crystal; symmetry; system; method; remark; result
BaAlNbO5; C2/c; Ba vacancy; r2SCAN with HSE06 band edges; -; "(1-/2-) CTL above the VBM 1.53 eV; (1-/2-) CTL below the CBM 2.95 eV"
Ge8Te7Se; R3m; Pm on Ge's site, site 9b at 0.17 0.83 0.33; HSE06 hybrid DFT; 4f levels left out; "(1+/0) CTL above the VBM 0.62 eV; (1+/0) CTL below the CBM 0.00 eV"
iron trigallide; P4₂/mnm, no. 136; C substitutional on Ga, 4c site (0, 0.5, 0); r2SCAN with HSE06 band edges; further charges may be stable; "(1+/0) CTL above the VBM 0.96 eV; (1+/0) CTL below the CBM 0.01 eV"
CaTa2O(P4O13)(P2O7); C2/m; interstitial H; DD-RSH-CAM; further charges may be stable; "(1+/0) CTL above the VBM 5.76 eV; (1+/0) CTL below the CBM 1.66 eV; (0/1-) CTL above the VBM 7.21 eV; (0/1-) CTL below the CBM 0.22 eV"